First-principles data

Within DFT-r2SCAN, LaZnAsO [R-3m] (at 300 K) is found to have a lattice thermal conductivity (a) of 8.2 W/(m K), a lattice thermal conductivity (b) of 8.2 W/(m K) and a lattice thermal conductivity (c) of 4.3 W/(m K). Within r2SCAN+rVV10, InSiTe3 [C2/m] (at 600 K) is found to have a lattice thermal conductivity of 1.2 W/(m K), an isotopically pure lattice thermal conductivity of 1.2 W/(m K), a lattice thermal conductivity in 100 nm grains of 0.86 W/(m K), a lattice thermal diffusivity of 0.90 mm²/s, an isochoric heat capacity of 1.29 MJ/(m³ K) and a heat capacity weighted anharmonic linewidth percent of frequency of 5.1. Within DFT-r2SCAN, TiSi2O6 [C2/c] (at 300 K) is found to have a lattice thermal conductivity (a) of 8.7 W/(m K), a lattice thermal conductivity (b) of 8.8 W/(m K) and a lattice thermal conductivity (c) of 14 W/(m K). CrSbO₅ [C2/c, monoclinic] (temperature: 300 K) was studied in r2SCAN+U, where its lattice thermal conductivity (a) equals 9.0 W/(m K), its lattice thermal conductivity (b) equals 7.1 W/(m K) and its lattice thermal conductivity (c) equals 12 W/(m K). PbLa₃VO₈ [Cmcm, orthorhombic] (temperature: 600 K) was studied in DFT-r2SCAN, where its lattice thermal conductivity equals 1.4 W/(m K), its isotopically pure lattice thermal conductivity equals 1.4 W/(m K), its lattice thermal conductivity in 100 nm grains equals 1.3 W/(m K), its lattice thermal diffusivity equals 0.58 mm²/s, its isochoric heat capacity equals 2.43 MJ/(m³ K) and its heat capacity weighted anharmonic linewidth percent of frequency equals 6.1. Within r2SCAN+U+rVV10, VBr₃ [P1̄, triclinic] (temperature: 600 K) is found to have a lattice thermal conductivity (a) of 1.5 W/(m K), a lattice thermal conductivity (b) of 1.4 W/(m K) and a lattice thermal conductivity (c) of 0.62 W/(m K). TlNdMo2O8 [P4/nnc] (at 300 K) was studied in DFT-r2SCAN, where its lattice thermal conductivity (a) equals 1.1 W/(m K), its lattice thermal conductivity (b) equals 1.1 W/(m K) and its lattice thermal conductivity (c) equals 1.3 W/(m K). Within DFT-r2SCAN, GaRhF₆ [R3̄, rhombohedral] (temperature: 300 K) is found to have a lattice thermal conductivity of 17 W/(m K), an isotopically pure lattice thermal conductivity of 17 W/(m K), a lattice thermal conductivity in 100 nm grains of 11 W/(m K), a lattice thermal diffusivity of 6.1 mm²/s, an isochoric heat capacity of 2.86 MJ/(m³ K) and a heat capacity weighted anharmonic linewidth percent of frequency of 1.7. Within r2SCAN+rVV10, Ag2InGaTe4 [I-42m] (at 300 K) is found to have a lattice thermal conductivity (a) of 1.7 W/(m K), a lattice thermal conductivity (b) of 1.7 W/(m K) and a lattice thermal conductivity (c) of 1.1 W/(m K). Within DFT-r2SCAN, Mg3TeO6 [R3] (at 300 K) is found to have a lattice thermal conductivity of 11 W/(m K), an isotopically pure lattice thermal conductivity of 12 W/(m K), a lattice thermal conductivity in 100 nm grains of 6.7 W/(m K), a lattice thermal diffusivity of 4.0 mm²/s, an isochoric heat capacity of 2.82 MJ/(m³ K) and a heat capacity weighted anharmonic linewidth percent of frequency of 1.1. lepidocrocite (FeO(OH)) [Cmc2₁, orthorhombic] (temperature: 300 K) was studied in r2SCAN+U+rVV10, where its lattice thermal conductivity equals 19 W/(m K), its isotopically pure lattice thermal conductivity equals 19 W/(m K), its lattice thermal conductivity in 100 nm grains equals 11 W/(m K), its lattice thermal diffusivity equals 6.8 mm²/s, its isochoric heat capacity equals 2.77 MJ/(m³ K) and its heat capacity weighted anharmonic linewidth percent of frequency equals 1.8. Experiment gives FeO(OH) (goethite, Pnma) a thermal conductivity of 2.91 W/(m K) (polycrystal, 298 K). Within r2SCAN+U, Sc₂AlMoO₆ [R3, rhombohedral] (temperature: 300 K) is found to have a lattice thermal conductivity (a) of 13 W/(m K), a lattice thermal conductivity (b) of 13 W/(m K) and a lattice thermal conductivity (c) of 13 W/(m K). AgAlSeS [I212121] (at 300 K) was studied in DFT-r2SCAN, where its lattice thermal conductivity (a) equals 0.70 W/(m K), its lattice thermal conductivity (b) equals 0.76 W/(m K) and its lattice thermal conductivity (c) equals 0.64 W/(m K). Within r2SCAN+U, Sr₃PbNiO₆ [R3̄c, rhombohedral] (temperature: 600 K) is found to have a lattice thermal conductivity (a) of 2.0 W/(m K), a lattice thermal conductivity (b) of 2.0 W/(m K) and a lattice thermal conductivity (c) of 3.0 W/(m K). Within DFT-r2SCAN, NaSm₃GeS₇ [P6₃, hexagonal] (temperature: 600 K) is found to have a lattice thermal conductivity of 1.2 W/(m K), an isotopically pure lattice thermal conductivity of 1.2 W/(m K), a lattice thermal conductivity in 100 nm grains of 0.96 W/(m K), a lattice thermal diffusivity of 0.62 mm²/s, an isochoric heat capacity of 1.87 MJ/(m³ K) and a heat capacity weighted anharmonic linewidth percent of frequency of 4.0. perovskite NaSbO₃ [Pnma, orthorhombic] (temperature: 300 K) was studied in DFT-r2SCAN, where its lattice thermal conductivity (a) equals 8.0 W/(m K), its lattice thermal conductivity (b) equals 8.1 W/(m K) and its lattice thermal conductivity (c) equals 8.9 W/(m K). Sr₅Al₂As₆ [Pbam, orthorhombic] (temperature: 600 K) was studied in r2SCAN+rVV10, where its lattice thermal conductivity equals 1.4 W/(m K), its isotopically pure lattice thermal conductivity equals 1.4 W/(m K), its lattice thermal conductivity in 100 nm grains equals 1.2 W/(m K), its lattice thermal diffusivity equals 0.93 mm²/s, its isochoric heat capacity equals 1.52 MJ/(m³ K) and its heat capacity weighted anharmonic linewidth percent of frequency equals 3.5. Within r2SCAN+U, CaTi₂O₄ [Cmcm, orthorhombic] (temperature: 300 K) is found to have a lattice thermal conductivity of 12 W/(m K), an isotopically pure lattice thermal conductivity of 12 W/(m K), a lattice thermal conductivity in 100 nm grains of 8.3 W/(m K), a lattice thermal diffusivity of 4.2 mm²/s, an isochoric heat capacity of 2.91 MJ/(m³ K) and a heat capacity weighted anharmonic linewidth percent of frequency of 1.3. Within r2SCAN+U, Na₃Ni(CO₃)(PO₄) [P2₁/m, monoclinic] (temperature: 300 K) is found to have a lattice thermal conductivity (a) of 1.9 W/(m K) and a lattice thermal conductivity (c) of 1.8 W/(m K). Ag₂GaAlO₄ [I4̄, tetragonal] (temperature: 300 K) was studied in DFT-r2SCAN, where its lattice thermal conductivity (a) equals 1.1 W/(m K), its lattice thermal conductivity (b) equals 1.1 W/(m K) and its lattice thermal conductivity (c) equals 0.84 W/(m K). ZnIn₂SeS₃ [P1, triclinic] (temperature: 300 K) was studied in r2SCAN+rVV10, where its lattice thermal conductivity (a) equals 6.0 W/(m K), its lattice thermal conductivity (b) equals 6.0 W/(m K) and its lattice thermal conductivity (c) equals 7.1 W/(m K). Within r2SCAN+rVV10, YPS₄ [P1̄, triclinic] (temperature: 300 K) is found to have a lattice thermal conductivity of 2.3 W/(m K), an isotopically pure lattice thermal conductivity of 2.3 W/(m K), a lattice thermal conductivity in 100 nm grains of 1.7 W/(m K), a lattice thermal diffusivity of 1.6 mm²/s, an isochoric heat capacity of 1.50 MJ/(m³ K) and a heat capacity weighted anharmonic linewidth percent of frequency of 1.8. Within r2SCAN+rVV10, Ca₂PI [R3̄m, rhombohedral] (temperature: 600 K) is found to have a lattice thermal conductivity of 1.4 W/(m K), an isotopically pure lattice thermal conductivity of 1.4 W/(m K), a lattice thermal conductivity in 100 nm grains of 1.2 W/(m K), a lattice thermal diffusivity of 1.0 mm²/s, an isochoric heat capacity of 1.40 MJ/(m³ K) and a heat capacity weighted anharmonic linewidth percent of frequency of 4.2. Within DFT-r2SCAN, Li4NCl [R-3m] (at 300 K) is found to have a lattice thermal conductivity of 3.4 W/(m K), an isotopically pure lattice thermal conductivity of 3.5 W/(m K), a lattice thermal conductivity in 100 nm grains of 2.9 W/(m K), a lattice thermal diffusivity of 1.3 mm²/s, an isochoric heat capacity of 2.59 MJ/(m³ K) and a heat capacity weighted anharmonic linewidth percent of frequency of 5.4.